Computed values

crystal & symmetry & theory & unit cell volume [Å³] & number of atoms in the cell \\
\hline
trigonal Cu$_{4}$Cd$_{2}$S$_{3}$Se$_{3}$ & P3m1, #156 & DFT-r2SCAN & 251.6 & 12 \\